Calculated properties

CsCl-type TbTl was studied in r2SCAN+rVV10, where its unit cell volume (Z = 1) equals 53.28 Å³.

tetragonal B1 Cu1 Mg2 Ni5 (I4/mmm) was studied in DFT-r2SCAN, where its unit cell volume equals 408.6 Å³ and its number of formula units Z equals 4.